orthorhombic Ta-Ru compound TaRu2 (Cmmm, orthorhombic) by PET-OMat-S (machine-learned potential) -> formation energy -0.24 eV per atom
rhombohedral InGeTe3 (R-3, rhombohedral), (10-14) face, terminated by Te over InTe and Ge, from the bulk band edges by r²SCAN+rVV10 -> surface ionization energy 5.49 eV
tetragonal strontium iridium palladium germanide SrIrPdGe2 (P4/nmm, tetragonal) by DFT (r2SCAN) -> field gradient Vzz (Sr) 2.12 ×10²¹ V/m², field gradient's asymmetry (Sr) 0.00, quadrupole coupling size (Sr) 15.6 MHz, highest NQR line (Sr) 2.60 MHz, field gradient Vzz (Pd) 8.37 ×10²¹ V/m², field gradient's asymmetry (Pd) 0.00
cubic Nb-Ru-Au compound Nb6RuAu (Pm-3, cubic) by DFT (r2SCAN) -> elastic constant (C11) 387 GPa, elastic constant (C12) 119 GPa, elastic constant (C44) 65.4 GPa
monoclinic Fe-Ga compound Fe6Ga5 (C2/m, monoclinic), (001) face, terminated by Fe over Ga by DFT (r2SCAN) -> work function 4.13 eV
tetragonal Ba2SbAs2 (P4/mbm, tetragonal) by r²SCAN+rVV10 -> quadrupole coupling size (Sb) 623 MHz, highest NQR line (Sb) 187 MHz, field gradient Vzz (As) -28.2 ×10²¹ V/m², field gradient's asymmetry (As) 0.29, quadrupole coupling size (As) 212 MHz, highest NQR line (As) 108 MHz
cubic barium indium oxide BaIn2O4 (Fd-3m, cubic) by DFT (r2SCAN) -> bulk over shear modulus 4.94, longitudinal sound speed 4.92 km/s, transverse sound speed 1.96 km/s, mean sound speed 2.22 km/s, Debye temperature 262 K, minimum lattice thermal conductivity 0.77 W/(m K)
cubic Pb2Cm2O7 (Fd-3m, cubic) by DFT (r2SCAN) -> volume 14.5 Å³ per atom